Simulation summary

Compound & Space group & System & Method & Remark & Result \\
\hline
inverse Heusler AlFeMn$_2$ & No. 216 & using the Mn$_2$FeGa cell parameters & r2SCAN & doubtful & lowest optical phonon at the zone centre (negative if imaginary) 189.2 cm⁻¹ \\
rhombohedral TlBiF$_6$ & No. 148 & +2.4% biaxial strain parallel to (10$\bar{1}$0) & r2SCAN & - & lowest optical phonon at the zone centre (negative if imaginary) 48.74 cm⁻¹; mean electronic relative permittivity 2.897; long-wavelength refractive index (mean over directions) 1.702 \\
monoclinic AlSiTe$_3$ & No. 12 & under biaxial strain of +1.5% in the (001) plane, other dimensions fixed & r²SCAN+rVV10 & - & lowest optical phonon at the zone centre (negative if imaginary) 65.75 cm⁻¹ \\
cubic AlZnMg & No. 216 & - & PBEsol & - & lowest optical phonon at the zone centre (negative if imaginary) 221.1 cm⁻¹; electron-phonon coupling constant λ 0.293; electrons' mean free path at 300 K 19.44 nm \\
InAl5P3N3 & P3m1 & - & r2SCAN & - & lowest optical phonon at the zone centre (negative if imaginary) 54.05 cm⁻¹ \\
rhombohedral Cu$_4$CaAs$_2$ & No. 166 & - & PBEsol & - & lowest optical phonon at the zone centre (negative if imaginary) 70.62 cm⁻¹ \\
tetragonal SnCu$_2$BeTe$_4$ & No. 82 & uniaxially strained by -1.6% along [100] & MACE-MPA-0 (machine-learned potential) & - & lowest optical phonon at the zone centre (negative if imaginary) 59.23 cm⁻¹ \\
tetragonal Zn$_2$CdCa$_2$Te$_5$ & No. 119 & - & PET-MAD-S 1.6 (machine-learned potential) & - & lowest optical phonon at the zone centre (negative if imaginary) 14.45 cm⁻¹ \\
tetragonal CuNb & No. 123 & - & r2SCAN & - & lowest optical phonon at the zone centre (negative if imaginary) 179.8 cm⁻¹ \\
tetragonal Sn$_3$Sb & No. 122 & - & SevenNet-0 (machine-learned potential) & - & lowest optical phonon at the zone centre (negative if imaginary) 24.39 cm⁻¹ \\
hexagonal GaKGe & No. 194 & - & LDA & - & lowest optical phonon at the zone centre (negative if imaginary) 42.55 cm⁻¹ \\
cubic Zn$_4$VTi & No. 216 & - & MACE-MPA-0 (machine-learned potential) & not the ground state & lowest optical phonon at the zone centre (negative if imaginary) 78.20 cm⁻¹ \\
hexagonal Cu$_6$ScLaCa & No. 191 & - & PBEsol & - & lowest optical phonon at the zone centre (negative if imaginary) -45.33 cm⁻¹ \\
MgTiAuZn & F-43m & on the lattice of MgZrAuZn & r2SCAN & - & lowest optical phonon at the zone centre (negative if imaginary) 75.67 cm⁻¹ \\
beta-lead dioxide & - & uniaxially strained by -0.75% along [100] & r2SCAN & - & lowest optical phonon at the zone centre (negative if imaginary) 44.69 cm⁻¹ \\
A-type yttrium oxide & No. 164 & - & rVV10 & - & lowest optical phonon at the zone centre (negative if imaginary) 135.0 cm⁻¹ \\